DFT results

DFT-r2SCAN gives Y5PdTe4 (I4/m) (remark: the magnetic order is undecided) a net magnetic moment μ of 0.06 μ_B/atom. r²SCAN+rVV10 predicts that LiSnF3 (R3m) has a formation energy from the elements of -2.73 eV atom⁻¹. DFT-r2SCAN gives Th2Ir2C (P-3m1) a formation energy from the elements of -0.23 eV atom⁻¹. r²SCAN+rVV10 predicts that Y2C2HCl (Cm) has a density of 4.08 g/cm^3, an energy above the convex hull of competing phases of 75 meV per atom, a cohesive energy of 5.64 eV atom⁻¹ and an electronic density of states at the Fermi level N(EF) of 0.30 per eV per atom. r²SCAN+rVV10, with polar phonons by Feynman's polaron predicts that potassium triselenide (Cmc21) has a m_pol* (large hole polaron) of 2.454 m_0. DFT-r2SCAN gives TiNbB (P3m1) (at the lattice parameters of TiNbC) (remark: doubtful) a Drude ħω_p (c-axis component) of 2.118 eV. HSEsol predicts that MgCdSiS4 (I-4) has a calculated direct band gap of 3.87 eV, a density of 3.12 g/cm^3 and an energy above the convex hull of competing phases of 67 meV per atom. DFT-r2SCAN predicts that NdMg (Pm-3m) has a neodymium d-electron density of states at the Fermi level of 1.77 per eV per Nd atom. DFT-HSE06 gives B2 cesium fluoride a calculated direct band gap of 7.96 eV, a density of 5.10 g/cm^3 and an energy above the convex hull of competing phases of 105 meV per atom. Experimentally, CsF (Fm-3m) has a density of 4.64 g/cm³ (single crystal). DFT-r2SCAN gives CsAgF5 (P4/nmm) a largest site-resolved magnetic moment of 0.13 μ_B, a saturation magnetisation μ_0M_s of 0.00 T and a lowest energy among non-FM spin configurations, referenced to FM of -18 meV per magnetic atom. DFT-r2SCAN predicts that Zr2Mn3Fe (C2) has a volume per atom of 15.9 A^3/atom. r²SCAN+rVV10 gives Rb2Cu2SiSe4 (C222) a formation energy from the elements of -0.76 eV atom⁻¹.